Within r2SCAN+SOC, Mg₂Ni₈SrY [R3m, rhombohedral] is found to have a MAE of 0.0002 meV per magnetic atom and a spin magnetisation of 0.13 T.
Within r2SCAN+SOC, CrGa₂Ir₄Mg [P4/mmm, tetragonal] is found to have a MAE of 3.3 meV per magnetic atom.
Within r2SCAN+SOC, HfNi₁₀Sr [Pmmm, orthorhombic] is found to have a MAE of 0.037 meV per magnetic atom, a μ₀H_K of 3.4 T, a magnetic hardness parameter of 2.47, a theoretical (BH)_max of 15 kJ/m³ and a spin magnetisation of 0.28 T.